Computed values

Crystal; Symmetry; Method; Result
Mg3Sc2Co2; P2/m; PBEsol+DMFT; electronic heat capacity coefficient γ 17.115 mJ/(mol K²)
Zn2SrSi2; P4/nmm, tetragonal; r2SCAN; "energy above hull 41 meV/atom; cohesive energy 3.13 eV/atom; states at Fermi level 0.20 per eV per atom; unenhanced Sommerfeld coefficient 2.30 mJ/(mol K²); density 4.79 g/cm³"
Cr4InMgSe8; F-43m, cubic; r2SCAN; "isochoric heat capacity (50 K) 97 J/(mol K); isochoric heat capacity (100 K) 217 J/(mol K); isochoric heat capacity (200 K) 304 J/(mol K); isochoric heat capacity (298 K) 328 J/(mol K); isochoric heat capacity (600 K) 343 J/(mol K); isochoric heat capacity (1000 K) 347 J/(mol K)"
NbHf3C2N2; R-3m, rhombohedral; r2SCAN; "energy above hull 14 meV/atom; cohesive energy 7.71 eV/atom; states at Fermi level 0.28 per eV per atom; unenhanced Sommerfeld coefficient 5.20 mJ/(mol K²); density 12.02 g/cm³; formation energy with spin-orbit coupling -1.411 eV/atom"